Pb2SiGe3 [P3m1] | PBEsol | volume of the unit cell (6 atoms) 167.5 Å³ | volume per atom 27.92 Å³
NbCuO3 [C2/m] | r²SCANh | conventional cell volume 547.2 Å³ | number of atoms in the cell 40 | volume per atom 13.68 Å³
Tl3KRb2Br6 [C2/m] | r²SCAN+rVV10 | unit cell volume 893.8 Å³ | number of formula units Z 2
cristobalite-type PNO [I212121] | r²SCAN | unit cell volume (12 atoms) 149.1 Å³
Ag4SbSe4Br [I-4] | r²SCAN+rVV10 | unit cell volume (20 atoms) 513.2 Å³
GaNi2Nb [P4/mmm] | PET-OMat-S (machine-learned potential) | volume of the conventional unit cell (Z = 1) 53.23 Å³
YAlS3 [Ama2] | r²SCAN+rVV10 | volume of the conventional unit cell (20 atoms) 506.8 Å³
Zn2AuTa3 [P4/mmm] | PET-OMat-S (machine-learned potential) | unit cell volume 99.51 Å³ | number of atoms in the cell 6
Cu2Au [P-3m1] | EAM (force field) | unit-cell volume (3 atoms) 39.49 Å³
Al3CuRh [I4mm] | r²SCAN | unit-cell volume 137.0 Å³ | number of atoms in the cell 10
CsYCdSe3 [Cmcm] | vdW-DF2 | volume of the conventional unit cell 827.8 Å³ | number of formula units Z 4
Na2PtF4 [P4/mmm] | HSE06 | conventional cell volume 103.0 Å³ | number of formula units Z 1 | volume per atom 14.72 Å³
HgZnAg8Ba2 [P-6m2] | mBEEF | unit cell volume 277.7 Å³ | number of atoms in the cell 12 | volume per atom 23.14 Å³
ZrTiCa2O6 [P4/mmm] | PET-OMAD-S+D3(BJ) (machine-learned potential) | volume of the conventional unit cell 123.0 Å³ | number of formula units Z 1
MgMn2B2 [Cmmm] | PBEsol | cell volume 96.89 Å³ | number of atoms in the cell 10
CaAuIn3 [I4mm] | r²SCAN | unit cell volume (Z = 2) 252.2 Å³